First-principles data

Ca5 Ge2 P1 [Pbam] by r²SCAN → energy above hull 63 meV/atom, cohesive energy 3.55 eV/atom, states at Fermi level 0.14 per eV per atom, unenhanced Sommerfeld coefficient 2.64 mJ/(mol K²), density 2.80 g/cm³
C1 Ni2 [I4/mcm] by PBEsol+DMFT → electronic heat capacity coefficient γ 2.055 mJ/(mol K²)
ScAg8Zn4 [I4/mmm] by r²SCAN → energy above hull 34 meV/atom, cohesive energy 2.61 eV/atom, states at Fermi level 0.40 per eV per atom, unenhanced Sommerfeld coefficient 12.3 mJ/(mol K²), density 8.87 g/cm³
Cr1 Ta2 W1 [P4/mmm] by r²SCAN → energy above hull 77 meV/atom, cohesive energy 6.82 eV/atom, states at Fermi level 0.78 per eV per atom, unenhanced Sommerfeld coefficient 7.36 mJ/(mol K²), density 15.63 g/cm³, formation energy with spin-orbit coupling 0.015 eV/atom
Er1 Na1 O8 Pd6 [Pm-3] by r2SCAN, quasi-harmonic to first order, at constant pressure, with the electrons' part, if any → heat capacity at constant pressure at 300 K by r2SCAN 325 J/(mol K)
Cr1 S1 Te1 [P3m1] by r2SCAN+rVV10 → energy above hull 114 meV/atom, cohesive energy 3.71 eV/atom, states at Fermi level 0.36 per eV per atom, unenhanced Sommerfeld coefficient 2.55 mJ/(mol K²), density 5.32 g/cm³, formation energy with spin-orbit coupling -0.602 eV/atom
Mg3 O11 Ta6 [P-3m1] by r²SCAN → vibrational entropy (50 K) 16 J/(mol K), vibrational entropy (100 K) 72 J/(mol K), vibrational entropy (200 K) 220 J/(mol K), vibrational entropy (298 K) 358 J/(mol K), vibrational entropy (600 K) 660 J/(mol K), vibrational entropy (1000 K) 902 J/(mol K)
Al1 Au5 Ca1 [I-4m2] by r²SCAN → energy above hull 13 meV/atom, cohesive energy 3.77 eV/atom, states at Fermi level 0.33 per eV per atom, unenhanced Sommerfeld coefficient 5.46 mJ/(mol K²), density 13.21 g/cm³, formation energy with spin-orbit coupling -0.527 eV/atom